Computed values

monoclinic NiV$_{2}$F$_{12}$ (nickel vanadium fluoride) (space group #4) | r2SCAN+U+rVV10 | shear modulus: 16 GPa | modulus of elasticity: 39 GPa
cubic intermetallic Sr$_{2}$Ca$_{6}$Pd (space group #225) | DFT-r2SCAN | shear modulus: 9.4 GPa | modulus of elasticity: 23.9 GPa | transverse contraction ratio: 0.28 | theoretical density: 2.30 g cm⁻³ | incompressibility K: 17.7 GPa | universal anisotropy index A^U: 1.3
tetragonal BaSe$_{2}$S (space group #113) | r2SCAN+rVV10 | shear modulus: 22 GPa | modulus of elasticity: 54 GPa
cubic Sr$_{4}$Rh$_{7}$P$_{6}$ (strontium rhodium phosphide) (space group #229) | DFT-r2SCAN | shear modulus: 55.1 GPa | modulus of elasticity: 139 GPa | transverse contraction ratio: 0.26 | theoretical density: 6.91 g cm⁻³ | incompressibility K: 95.6 GPa | universal anisotropy index A^U: 0.91
rhombohedral Cu$_{3}$MoAsSe$_{3}$ (space group #160) | DFT-r2SCAN | shear modulus: 26 GPa | modulus of elasticity: 66 GPa
orthorhombic intermetallic Ti$_{4}$Nb$_{3}$Pd (space group #47) | DFT-r2SCAN | shear modulus: 24.3 GPa | modulus of elasticity: 68.7 GPa | transverse contraction ratio: 0.41 | theoretical density: 7.08 g cm⁻³ | incompressibility K: 134 GPa | universal anisotropy index A^U: 0.61
cubic CaGeF$_{6}$ (space group #225) | DFT-r2SCAN | shear modulus: 27.2 GPa | modulus of elasticity: 71.7 GPa | transverse contraction ratio: 0.32 | theoretical density: 2.85 g cm⁻³ | incompressibility K: 66.2 GPa | universal anisotropy index A^U: 6.9
hexagonal BiHg$_{3}$Se$_{4}$I (space group #186) | DFT-r2SCAN | shear modulus: 11 GPa | modulus of elasticity: 27 GPa
cubic Lu$_{2}$Nb$_{2}$O$_{7}$ (lutetium niobium oxide) (space group #227) | DFT-r2SCAN | shear modulus: 90.0 GPa | modulus of elasticity: 234 GPa | transverse contraction ratio: 0.30 | theoretical density: 8.10 g cm⁻³ | incompressibility K: 196 GPa | universal anisotropy index A^U: 0.28
tetragonal Y$_{2}$CoNi$_{3}$Si$_{4}$ (yttrium cobalt nickel silicide) (space group #115) | DFT-r2SCAN | shear modulus: 82.3 GPa | modulus of elasticity: 208 GPa | transverse contraction ratio: 0.26 | theoretical density: 5.96 g cm⁻³ | incompressibility K: 147 GPa | universal anisotropy index A^U: 0.31
rhombohedral intermetallic HfZn$_{3}$Ga$_{3}$ (space group #166) | DFT-r2SCAN | shear modulus: 51.5 GPa | modulus of elasticity: 129 GPa | transverse contraction ratio: 0.26 | theoretical density: 7.82 g cm⁻³ | incompressibility K: 87.4 GPa | universal anisotropy index A^U: 0.64
tetragonal intermetallic TiTaVRh (space group #99) | DFT-r2SCAN | shear modulus: 75.7 GPa | modulus of elasticity: 198 GPa | transverse contraction ratio: 0.31 | theoretical density: 10.4 g cm⁻³ | incompressibility K: 175 GPa
rhombohedral Ta$_{5}$C$_{4}$S$_{2}$ (space group #166) | r2SCAN+D4 | shear modulus: 71 GPa | modulus of elasticity: 175 GPa
trigonal ordered Ba$_{0.5}$Sr$_{0.5}$ZnOTe (space group #156) | DFT-r2SCAN | shear modulus: 24.9 GPa | modulus of elasticity: 63.9 GPa | transverse contraction ratio: 0.28 | theoretical density: 5.41 g cm⁻³ | incompressibility K: 48.4 GPa | universal anisotropy index A^U: 0.16
CaYAgSe2S (space group Cmcm) | DFT-r2SCAN | shear modulus: 19.7 GPa | modulus of elasticity: 52.9 GPa | transverse contraction ratio: 0.34 | theoretical density: 5.04 g cm⁻³ | incompressibility K: 54.8 GPa | universal anisotropy index A^U: 3.8
ReP3 (space group Pnma) | DFT-r2SCAN | shear modulus: 139 GPa | modulus of elasticity: 333 GPa | transverse contraction ratio: 0.20 | theoretical density: 7.47 g cm⁻³ | incompressibility K: 178 GPa | universal anisotropy index A^U: 0.37 [experiment: ReP3 (phase not stated): density 7.3 g/cm³ (pycnometer)]
La5Si3N (space group I4/mcm) | DFT-r2SCAN | shear modulus: 29.2 GPa | modulus of elasticity: 74.2 GPa | transverse contraction ratio: 0.27 | theoretical density: 5.52 g cm⁻³ | incompressibility K: 54.5 GPa | universal anisotropy index A^U: 0.24
orthorhombic CsCu$_{5}$S$_{3}$ (cesium copper sulfide) (space group #51) | r2SCAN+rVV10 | shear modulus: 20 GPa | modulus of elasticity: 52 GPa
LaPt2Au3 (space group Imm2) | DFT-r2SCAN | shear modulus: 48.7 GPa | modulus of elasticity: 132 GPa | transverse contraction ratio: 0.35 | theoretical density: 16 g cm⁻³ | incompressibility K: 148 GPa | universal anisotropy index A^U: 0.43
orthorhombic CaOsO$_{3}$ (calcium osmium oxide) (space group #62) | DFT-r2SCAN | shear modulus: 75.5 GPa | modulus of elasticity: 201 GPa | transverse contraction ratio: 0.33 | theoretical density: 8.05 g cm⁻³ | incompressibility K: 197 GPa | universal anisotropy index A^U: 1.0
monoclinic Y$_{6}$SnS$_{5}$ (yttrium tin sulfide) (space group #12) | DFT-r2SCAN | shear modulus: 51.7 GPa | modulus of elasticity: 129 GPa | transverse contraction ratio: 0.25 | theoretical density: 4.96 g cm⁻³ | incompressibility K: 87.0 GPa | universal anisotropy index A^U: 1.2
Zr11N12 (space group P-3m1) | DFT-PBEsol | shear modulus: 131 GPa | modulus of elasticity: 335 GPa
monoclinic trizinc bis(orthophosphate) (space group #14) | DFT-r2SCAN | shear modulus: 46 GPa | modulus of elasticity: 117 GPa
monoclinic intermetallic La$_{2}$PdCu$_{2}$ (space group #12) | DFT-r2SCAN | shear modulus: 17.4 GPa | modulus of elasticity: 47.8 GPa | transverse contraction ratio: 0.37 | theoretical density: 7.33 g cm⁻³ | incompressibility K: 60.7 GPa | universal anisotropy index A^U: 0.22